Q: What does r²SCAN shifted to the HSE06 gap give for AgScSnSeS2 in Cmcm?
A: The n (E ∥ a, λ = 589 nm) is 4.49, the index of refraction along b at a wavelength of 589 nm is 5.11 and the index of refraction along c at a wavelength of 589 nm is 3.75.

Q: What does r²SCAN shifted to the HSE06 gap give for monoclinic Rb4CuF7 in C2/m?
A: The index of refraction at 8° to the a-axis for a wavelength of 589 nm is 1.53, the refractive index (589 nm, nearly ⊥ ab plane) is 1.68 and the index of refraction along b at a wavelength of 589 nm is 1.75.

Q: What does r²SCAN shifted to the HSE06 gap give for IrP3O9 in Cc?
A: The index of refraction along b at a wavelength of 589 nm is 1.74, the index of refraction at 50° to the a-axis for a wavelength of 589 nm is 1.74 and the refractive index at 589 nm at 13° to the c axis is 1.78.

Task: estimate the r²SCAN+rVV10 shifted to the HSE06 gap result for orthorhombic CaSc2Te4 in Imma.
Answer: n (E ∥ a, λ = 589 nm) 3.85, index of refraction along b at a wavelength of 589 nm 3.71 and index of refraction along c at a wavelength of 589 nm 4.04

Q: What does r²SCAN shifted to the HSE06 gap give for monoclinic Sr3LaV3O12 in Cm?
A: The index of refraction along b at a wavelength of 589 nm is 2.01, the index of refraction at 40° to the a-axis for a wavelength of 589 nm is 2.01 and the refractive index at 589 nm at 44° to the c axis is 2.05.

Q: What does r²SCAN shifted to the HSE06 gap give for orthorhombic AgAlF5 in Immm?
A: The n (E ∥ a, λ = 589 nm) is 1.58, the index of refraction along b at a wavelength of 589 nm is 1.52 and the index of refraction along c at a wavelength of 589 nm is 1.64.

Q: What does r²SCAN+rVV10 shifted to the HSE06 gap give for triclinic C14H15ClN2O in P-1?
A: The index of refraction at 15° to the a-axis for a wavelength of 589 nm is 1.59, the principal refractive index at 589 nm (18° from b) is 2.18 and the refractive index at 589 nm at 28° to the c axis is 2.23.

Task: estimate the r²SCAN shifted to the HSE06 gap result for orthorhombic bismuth scandate (BiScO3) in Pnma.
Answer: n (E ∥ a, λ = 589 nm) 2.44, index of refraction along b at a wavelength of 589 nm 2.46 and index of refraction along c at a wavelength of 589 nm 2.50